crystal  space group  functional  result
Cr9CoIr2  Immm  DFT-PBEsol  conventional cell volume 280.1 Å³; number of atoms in the cell 24
PtPdNi2Ge4  Pm  SevenNet-0 (machine-learned potential)  conventional cell volume 120.9 Å³; number of atoms in the cell 8; volume per atom 15.11 Å³
rhombohedral Y4CuZn2Al  R-3m  DFT-r2SCAN  conventional cell volume (hexagonal axes, 24 atoms) 538.3 Å³; volume per atom 22.43 Å³
orthorhombic Ga8Al7PbAs16  Fmm2  DFT-r2SCAN  conventional cell volume 5985 Å³; number of atoms in the cell 256
Ca6SeTe5  C2/m  DFT-HSE06  conventional cell volume 754.8 Å³; number of formula units Z 2
rhombohedral CdGeBr6  R-3  DFT-r2SCAN  conventional cell volume (hexagonal axes, Z = 3) 679.9 Å³
Ba2Mn2FeCoP4  C222  PET-OMAD-S (machine-learned potential)  conventional cell volume 350.0 Å³; number of atoms in the cell 20; volume per atom 17.50 Å³
hexagonal TaWMo2P4  P-6m2  WC  conventional cell volume (8 atoms) 143.0 Å³
trigonal FeCo2Si6  P-3m1  PET-OMat-S (machine-learned potential)  conventional cell volume (9 atoms) 116.4 Å³
orthorhombic Al3SnCu2  Fmm2  optB86b-vdW  conventional cell volume 389.1 Å³; number of atoms in the cell 24
monoclinic NaCo4GeO10  C2/m  DFT-r2SCAN  conventional cell volume 386.2 Å³; number of formula units Z 2
orthorhombic GdNiAl2  Cmcm  DFT-r2SCAN  conventional cell volume 288.3 Å³; number of formula units Z 4
monoclinic Li2MgPb5  C2/m  DFT-r2SCAN  conventional cell volume (Z = 2) 428.0 Å³
orthorhombic Rb2PtRh2S4  Fmmm  DFT-r2SCAN  conventional cell volume 874.8 Å³; number of atoms in the cell 36
tetragonal BiCuOTe  P4/nmm  DFT-r2SCAN  conventional cell volume (8 atoms) 156.3 Å³; volume per atom 19.54 Å³
monoclinic Cs2Ge3Cl8  C2/m  r2SCAN+rVV10  conventional cell volume 812.8 Å³; number of formula units Z 2
tetragonal Sc2Rh4TlAl  P4/mmm  PET-OMAD-S (machine-learned potential)  conventional cell volume 124.1 Å³; number of formula units Z 1; volume per atom 15.51 Å³
cubic HfAu2Al  Fm-3m  DFT (LDA)  conventional cell volume (16 atoms) 270.8 Å³
monoclinic La2PtGe6  Cm  DFT-r2SCAN  conventional cell volume 402.8 Å³; number of atoms in the cell 18
trigonal SrLu2O2F4  P-3m1  DFT-HSE06  conventional cell volume 122.6 Å³; number of atoms in the cell 9; volume per atom 13.62 Å³
tetragonal SiSSe  I-4m2  rev-vdW-DF2  conventional cell volume (24 atoms) 552.6 Å³
tetragonal Ni2PdZn3  P4/mmm  optPBE-vdW  conventional cell volume 78.41 Å³; number of formula units Z 1
tetragonal Cs2AgInCl4F2  I4/mmm  PET-MAD-S 1.6 (machine-learned potential)  conventional cell volume 517.7 Å³; number of atoms in the cell 20
tetragonal La2Ru2SnSi  P4mm  MACE-MPA-0 (machine-learned potential)  conventional cell volume 139.9 Å³; number of formula units Z 1